{"formula": "PbBi2HfO6", "sg": "Pmm2", "xc": "SevenNet-0 (machine-learned potential)", "cell volume V (Z = 1) [Å³]": 177.6, "volume per atom [Å³]": 17.76}
{"formula": "Ho3Er3MnBi2", "sg": "P-62m", "xc": "r²SCAN", "cell volume V [Å³]": 251.9, "number of atoms in the cell": 9}
{"formula": "LiNaBi2Te4", "sg": "Cmmm", "xc": "SevenNet-l3i5 (machine-learned potential)", "cell volume V [Å³]": 502.5, "number of formula units Z": 2, "volume per atom [Å³]": 31.40}
{"formula": "Cu8Au", "sg": "I4/mmm", "xc": "r²SCAN", "cell volume V [Å³]": 218.9, "number of formula units Z": 2}